Calculated properties

compound & symmetry & system & functional & result \\
\hline
SnGe & Cm, monoclinic & - & SG4 & DOS within ~0.4 eV of EF 0.110 states/eV per atom \\
SnMoS4 & Pmma, orthorhombic & - & optB88-vdW & DOS within ~0.4 eV of EF 0.348 states/eV per atom \\
ScZrRuCo & P4mm, tetragonal & - & BEEF-vdW & DOS within ~0.4 eV of EF 0.521 states/eV per atom \\
Zr2GaC & R-3m & - & MN15-L & DOS within ~0.4 eV of EF 0.363 states/eV per atom \\
Ba3Sr3Ir3Al2Ga & Cm & +0.8% uniaxial strain along [010] & LDA & DOS within ~0.4 eV of EF 0.833 states/eV per atom \\
WAs2 & C2/m, monoclinic & Cr(W) defect, 1 out of 12 & HSE12 & DOS within ~0.4 eV of EF 0.241 states/eV per atom; spin polarisation near the Fermi level -2.63 %; M_tot per cell 2.715 Bohr magnetons; highest spin moment of any atom 3.115 Bohr magnetons \\
HfZrCN & P-6m2, hexagonal & 2/2 SL & vdW-DF & DOS within ~0.4 eV of EF 0.292 states/eV per atom \\
Ti3SnC & Cmcm, orthorhombic & neutral He(i) defect, simulation box of 30 atoms & HSE06 & DOS within ~0.4 eV of EF 0.443 states/eV per atom \\